At the r2SCAN+U level, Cl6InNaNi in P-31c shows a mean energy of the filled chlorine 3p states measured from the valence band edge of -1.47 eV.

At the r2SCAN+rVV10 level, AcCsS4Sn in P2_1/m shows a mean energy of the filled tin 5s states measured from the valence band edge of -8.10 eV, a Sn 5p electron count per atom (filled states) of 2.0, a S 3p electron count per atom (filled states) of 4.7 and a mean energy of the filled sulfur 3p states measured from the valence band edge of -1.62 eV.

According to r2SCAN+rVV10, CaCuLaSe2Te in Cmcm has a mean energy of the filled tellurium 5s states measured from the valence band edge of -10.90 eV, a Te 5p electron count per atom (filled states) of 4.9, a mean energy of the filled tellurium 5p states measured from the valence band edge of -2.46 eV, a Se 4p electron count per atom (filled states) of 4.9 and a mean energy of the filled selenium 4p states measured from the valence band edge of -2.64 eV.

At the r2SCAN+rVV10 level, BaTeSe3 in P21/m shows a mean energy of the filled selenium 4p states measured from the valence band edge of -1.84 eV.

At the r2SCAN+U level, CeCl6Cs2Na in Fm-3m shows a mean energy of the filled chlorine 3p states measured from the valence band edge of -3.08 eV.

At the r2SCAN+rVV10 level, CsCuPaTe3 in Cmcm shows a mean energy of the filled protactinium 5f states measured from the valence band edge of -0.73 eV, a Te 5s electron count per atom (filled states) of 1.7, a mean energy of the filled tellurium 5s states measured from the valence band edge of -11.24 eV, a Te 5p electron count per atom (filled states) of 4.6 and a mean energy of the filled tellurium 5p states measured from the valence band edge of -2.76 eV.

At the DFT (r2SCAN) level, Ag2S5Sb2 in P-1 shows a mean energy of the filled sulfur 3p states measured from the valence band edge of -3.44 eV.

At the r2SCAN+rVV10 level, NaRb3S6Th2 in C2/m shows a mean energy of the filled sulfur 3p states measured from the valence band edge of -0.91 eV.

At the r2SCAN+rVV10 level, GeI5LiRb2 in Cmc2_1 shows a mean energy of the filled iodine 5p states measured from the valence band edge of -1.31 eV.

At the r2SCAN+rVV10 level, Br7Na2RbSn2 in Imm2 shows a mean energy of the filled bromine 4p states measured from the valence band edge of -3.25 eV.

According to r2SCAN+rVV10, Al2AuCuTe4 in Pmn2_1 has a mean energy of the filled tellurium 5s states measured from the valence band edge of -12.05 eV, a Te 5p electron count per atom (filled states) of 4.5 and a mean energy of the filled tellurium 5p states measured from the valence band edge of -3.54 eV.

According to r2SCAN+U, Br2Cs2I4Pu in C2/m has a mean energy of the filled iodine 5p states measured from the valence band edge of -1.05 eV, a Br 4p electron count per atom (filled states) of 5.4 and a mean energy of the filled bromine 4p states measured from the valence band edge of -1.66 eV.